Computed values

* C1 Ge5 Si10 (space group P3m1), (0001) plane strained biaxially by +2%: rMS-RPBEl density of states N(E) averaged over approximately E$_{F}$ ± 0.4 eV 0.056 states/eV per atom
* KCrZrS4 (space group Pm): DFT (r2SCAN) antiferromagnetic ordering temperature 44 K, mean-field estimate of the ordering temperature 117 K, Weiss constant θ 53 K, width of the magnon spectrum 38 meV, maximum magnon velocity 5.1 km/s
* Cd30 Ra1 S31 (space group R$\bar{3}$): DFT (r2SCAN) volumetric mass density 5.93 g/cm³, E$_{hull}$ (compound itself excluded from the hull) 95 meV atom⁻¹, cohesive energy (E$_{coh}$) 2.78 eV per atom
* LaAl12 (space group I4/mmm): DFT (r2SCAN) interband imaginary permittivity ε″ at 0.5 eV 221, interband imaginary permittivity ε″ at 0.75 eV 141, interband imaginary permittivity ε″ at 1 eV 97, interband imaginary permittivity ε″ at 1.25 eV 73, interband imaginary permittivity ε″ at 1.5 eV 58, interband imaginary permittivity ε″ at 2 eV 29
* Al3 La1 Ni1 (space group I4mm): optB88-vdW volume 19.4 Å3/atom
* Al2 Hf1 Pt9 (space group P4/mmm): DFT (r2SCAN) average interband ε₂ between 800 and 2500 nm 26
* Au1 Cu1 In2 Pt4 (space group P4/nmm), 2/2 superlattice: DFT-PBEsol heat of formation -0.34 eV per atom
* Pt1 Sr2 (space group Fm$\bar{3}$m): DFT (r2SCAN) unscreened Drude plasma energy 1.60 eV, lowest plasmon energy ħω_pl 2.84 eV, width of the transparent window on the high-energy side of the plasmon 0.00 eV, plasmonic FOM (−Re ε/Im ε) at 633 nm 0.79, percentage of solar radiation absorbed by an opaque slab 43 %, fraction of daylight transmitted by a 10-nm-thick film 46 %
* Au1 Rh1 Sc2 (space group P4/mmm): DFT (r2SCAN) average Bader charge of Sc 1.62 e, average Bader charge of Rh -1.70 e, average Bader charge of Au -1.53 e
* Au1 Ir1 Mg1 Zn1 (space group Pmmm): DFT (r2SCAN) interband imaginary permittivity ε″ at 3 eV 13, interband imaginary permittivity ε″ at 5 eV 6.5
* KScHf3CN4 (space group R3m): DFT (r2SCAN) volumetric mass density 8.68 g/cm³, cohesive energy (E$_{coh}$) 6.65 eV per atom
* Fe1 Mn4 Pd3 (space group Pmmm): SevenNet-l3i5 (machine-learned potential) volume 14.4 Å3/atom
* H2 K1 O2 P1 (space group C2/c): r²SCAN+rVV10 shear modulus 10 GPa, Young modulus 26 GPa
* Cd3 K2 Te4 (space group Pnma): r²SCAN+rVV10 shifted to the HSE06 gap refractive index extrapolated to infinite wavelength 2.47, high-frequency dielectric constant ε$_{∞}$ 6.12, refractive index at 589 nm 2.73, double refraction at long wavelengths 0.117, double refraction for 589 nm light 0.154, direct-transition absorption onset at α = 1 × 10⁴ cm⁻¹ 2.43 eV
* As2 Cs2 O8 Th1 (space group I4$_{1}$/amd): DFT (r2SCAN) minimum As–O interatomic distance 1.69 Å, minimum Th–O interatomic distance 2.36 Å, minimum Cs–O interatomic distance 3.01 Å
* In1 Ni2 Sn3 (space group Pn$\bar{3}$m): DFT-PBEsol density of states N(E) averaged over approximately E$_{F}$ ± 0.4 eV 0.348 states/eV per atom
* MgB$_{7}$(010) [Imma]/InGaP$_{2}$(100) [P$\bar{4}$m2] [zincblende (110)] stack: r²SCAN+rVV10 with HSE06 band edges valence-band offset (film minus the substrate) 0.76 eV, conduction-band offset (film minus the substrate) 1.13 eV
* Fe2 Sc1 Si2 (space group Pbcm), for T = 300 K: DFT (r2SCAN) lattice thermal conductivity κ$_{L}$ of an individual 100 nm crystallite along the a axis 8.0 W/(m·K), phonon thermal conductivity in the b direction inside one 100 nm grain 9.0 W/(m·K), lattice contribution to the thermal conductivity along c within one grain of size 100 nm 14 W/(m·K)
* Ba1 Cu1 Pu1 S3 (space group Cmcm): DFT (r2SCAN) density of states effective mass for electrons 4.3 m_0, CB effective density of states at 300 K 2.3e+20 per cm³, energy difference from the first conduction band to the next with the same spin 0.00 eV, exchange splitting between the conduction band minima of the two spin channels 0.37 eV, effective mass of holes 0.96 m_0, density of states effective mass of holes 0.88 m_0
* O4 Se1 Si1 Sm2 (space group Pbcm), for T = 600 K: DFT (r2SCAN) lattice heat conductivity 1.6 W/(m·K), lattice thermal conductivity without isotope scattering 1.6 W/(m·K), phonon thermal conductivity for a grain size of 100 nm 1.4 W/(m·K), thermal diffusivity α (lattice only) 0.61 mm²/s, constant-volume heat capacity 2.55 MJ/(m³ K), specific-heat-weighted anharmonic phonon linewidth in percent of frequency 3.4
* Nb (space group Fd-3m): LDA (VWN) density of states N(E) averaged over approximately E$_{F}$ ± 0.2 eV 1.046 states/eV per atom
* Ba1 Cd2 Co1 F8 (space group P2/m): r²SCAN+U volume 15.0 Å3/atom
* R-3m KHoS2(10-14) on I-42d ZnSnAs2(110): r²SCAN+rVV10 with HSE06 band edges (remark: 4f levels left out) valence-band offset (film minus the substrate) -1.18 eV, conduction-band offset (film minus the substrate) 1.36 eV
* Al1 Au2 Ba1 Mg1 (space group I$\bar{4}$m2): DFT (r2SCAN) Drude plasma frequency 4.65 eV, root mean square (RMS) electron velocity on the Fermi surface 6.48 ×10⁵ m/s, product of electrical resistivity ρ and carrier mean free path λ 15.6 ×10⁻¹⁶ Ω m², minimum unscreened plasma frequency 3.24 eV, ħω_p (max) 5.21 eV, resistivity × MFP along the best axis 12.4 ×10⁻¹⁶ Ω m²
* (100) Mg6 O8 Ti1 surface (space group Fm$\bar{3}$m), Mg$_{2}$TiO$_{4}$-terminated, with O beneath, from the bulk band edges: DFT (r2SCAN) surface electron affinity (EA) 1.94 eV
* C$_{16}$H$_{15}$N$_{2}$O$_{3}$P (space group P$\bar{1}$): r²SCAN+rVV10 volume 9.5 Å3/atom
* (11$\bar{2}$0) As2 C2 Hf1 Ta3 surface (space group P3m1), 5.0-Å-thick slab: r²SCAN+SOC theoretical bandgap energy 0.00 eV
* B1 Ca1 Ru1 (space group P$\bar{6}$m2): DFT (r2SCAN) worst-axis resistivity scaling figure of merit ρ$_{0}$ × λ 35.6 ×10⁻¹⁶ Ω m²
* ScAl3N4 (space group Cm), (010) surface, ending in ScAl3N4 over ScAl3N4, from the bulk band edges: DFT (r2SCAN) E$_{vac}$ − E$_{VBM}$ 5.31 eV
* C9H6N2O3 (space group P21/c): r²SCAN+rVV10 heat of formation -0.03 eV per atom
* (001) C4 Mo1 Ta4 surface (space group I4/m), sites: 1: RPA, on RPBE's structures ΔE_S* (RPA) -3.12 eV
* AgSO4 (space group P-1): r²SCAN shifted to the HSE06 gap refractive index extrapolated to infinite wavelength 2.35, high-frequency dielectric constant ε$_{∞}$ 5.50, double refraction at long wavelengths 1.087, double refraction for 589 nm light 4.872, direct-transition absorption onset at α = 1 × 10⁴ cm⁻¹ 2.02 eV